DFT results

Hf4AuGeC2 in No. 38 was studied in PBEsol, where its conventional cell volume equals 252.2 Å³ and its number of formula units Z equals 2.

BaPbSn2O6 in Pmm2 was studied in SevenNet-l3i5 (machine-learned potential), where its volume of the unit cell (10 atoms) equals 145.2 Å³.

C54 TiGe2 in Fddd was studied in r2SCAN+SOC, where its cell volume V equals 379.7 Å³ and its number of formula units Z equals 8.

Within r2SCAN, NaCdSb in Pnma is found to have a conventional cell volume (Z = 4) of 323.2 Å³ and a volume per atom of 26.93 Å³.

Co4Ni3Pd in No. 10 was studied in MACE-MPA-0 (machine-learned potential), where its unit cell volume (Z = 1) equals 92.95 Å³ and its volume per atom equals 11.62 Å³.

PtPd4RuSi3 in No. 6 was studied in SevenNet-0 (machine-learned potential), where its unit cell volume (9 atoms) equals 130.4 Å³.

HfB in No. 11 was studied in BEEF-vdW, where its volume of the unit cell equals 51.89 Å³ and its number of atoms in the cell equals 4.

Within LAK, AlInGa2P3As in No. 8 is found to have a cell volume V of 366.9 Å³ and a number of atoms in the cell of 16.

Within PBEsol, Li2MgZnH6 in No. 146 is found to have a unit-cell volume (hexagonal axes) of 262.0 Å³, a number of formula units Z of 3 and a volume per atom of 8.734 Å³.

Within r2SCAN, Co3Pt4Ga in P4/mmm is found to have a volume of the conventional unit cell of 109.8 Å³ and a number of atoms in the cell of 8.

Within r2SCAN, TlPtPO6 in No. 149 is found to have a unit cell volume (Z = 1) of 99.26 Å³ and a volume per atom of 11.03 Å³.

Within optB88-vdW, Hf2Ti2C3N in No. 160 is found to have a unit-cell volume (hexagonal axes, 24 atoms) of 267.4 Å³.

Pd2In in No. 12 was studied in r2SCAN, where its cell volume (Z = 4) equals 197.9 Å³.

Y3Pt2Zn in No. 123 was studied in r2SCAN-L, where its conventional cell volume (6 atoms) equals 129.8 Å³.

Hf4AsSnN2 in No. 187 was studied in PBEsol, where its unit cell volume equals 125.2 Å³ and its number of atoms in the cell equals 8.

Within r2SCAN, Mn2FeGa3 in Cmce is found to have a volume of the conventional unit cell of 656.6 Å³ and a number of atoms in the cell of 48.

Li3MnH5 in No. 8 was studied in r2SCAN, where its conventional cell volume equals 167.2 Å³, its number of atoms in the cell equals 18 and its volume per atom equals 9.290 Å³.

Bi2TeO6 in No. 14 was studied in r2SCAN, where its unit cell volume equals 292.0 Å³ and its number of atoms in the cell equals 18.

Within PBEsol, ScAl2Ga2N5 in R3m is found to have a conventional cell volume (hexagonal axes, 30 atoms) of 346.8 Å³.

Within r2SCAN, Ba2CuWO6 in I4/mmm is found to have a conventional cell volume of 269.8 Å³ and a number of formula units Z of 2.

Within optPBE-vdW, Ag in No. 166 is found to have a volume of the unit cell (hexagonal axes, 9 atoms) of 162.5 Å³ and a volume per atom of 18.06 Å³.

Within r2SCAN+D4, B3P2N in No. 36 is found to have a unit cell volume (24 atoms) of 227.5 Å³ and a volume per atom of 9.479 Å³.

NiAs-type PtBi was studied in SevenNet-0 (machine-learned potential), where its unit-cell volume (Z = 2) equals 94.70 Å³ and its volume per atom equals 23.68 Å³.

Within PBEsol, Hf4NbZn5 in P4/mmm is found to have a conventional cell volume (Z = 1) of 169.6 Å³.

Within r2SCAN, Y3CoNi2 in Pnma is found to have a unit cell volume (Z = 4) of 495.1 Å³.

Lu3ScSb4 in No. 221 was studied in PBEsol, where its volume of the conventional unit cell (8 atoms) equals 211.2 Å³.

double perovskite Ba2LuNbO6 was studied in rSCAN, where its unit cell volume (Z = 4) equals 589.0 Å³.

Within RPBE+D3, KNaH2 in No. 123 is found to have a unit cell volume of 80.18 Å³ and a number of formula units Z of 1.

Within r2SCAN, Ba3ZnS4 in No. 167 is found to have a volume of the conventional unit cell (hexagonal axes, Z = 6) of 1405 Å³.

MgNiZn in No. 74 was studied in PBEsol, where its unit-cell volume equals 168.5 Å³, its number of atoms in the cell equals 12 and its volume per atom equals 14.04 Å³.

Within r2SCAN+U, NaMoO2 in No. 166 is found to have a cell volume V (hexagonal axes) of 140.5 Å³, a number of formula units Z of 3 and a volume per atom of 11.71 Å³.

BaZnGa in No. 194 was studied in r2SCAN, where its unit cell volume equals 172.1 Å³ and its number of atoms in the cell equals 6.